Simulation summary

[r2SCAN with HSE06's shift] amorphous As48Ge20Te17S15 (remark: a learned potential made the glass; this method failed a lab check: Tauc gap, between like materials): calculated optical band gap (Tauc) = 0.719 eV
[r2SCAN with HSE06's shift] 81HfO2–19TiO2 glass (mol%) (remark: a learned potential made the glass): calculated optical band gap (Tauc) = 4.489 eV, index of refraction at 633 nm = 2.154